First-principles data

Formula, Space group, Theory, Result
KPt2Se3, R-3m, r2SCAN+rVV10, unit cell volume (hexagonal axes) 895.3 Å³; number of formula units Z 6
HfSnO4, "P-4m2, #115", DFT (PBE), unit cell volume (6 atoms) 70.03 Å³